DFT-r2SCAN gives RbKAg2Cl6 (space group P-1) (at 2 GPa) a mean atomic volume of 25.5 Å^3/atom.
optB88-vdW gives Al2Co2Ge (space group No. 164) a mean atomic volume of 13.5 Å^3/atom.
DFT-r2SCAN gives Al2Ca3P4 (space group No. 15) a mean atomic volume of 22.2 Å^3/atom.
DFT-r2SCAN gives AlO3Ru (space group No. 2) (spin-paired calculation) a mean atomic volume of 9.6 Å^3/atom.